{"compound": "Ca₂Ti₂O₅Br₂", "space_group": "I4/mmm, tetragonal", "method": "r2SCAN+rVV10", "DOS effective mass m_d* of the conduction band [m₀]": 1.9, "electron effective density of states (Nc) at room temperature [per cm³]": 6.8e+19, "energy distance from the lowest conduction band to the next [eV]": 0.02, "effective mass of holes [m₀]": 1.6, "valence-band density-of-states effective mass [m₀]": 3.6, "effective density of states for holes at room temperature [per cm³]": 1.7e+20}
{"compound": "wolframite-type NiMoO₄", "system": "(001) biaxial strain, ε = -1%", "method": "r2SCAN", "remark": "not the ground state", "magnetic moment per atom [Bohr magnetons per atom]": 0.33}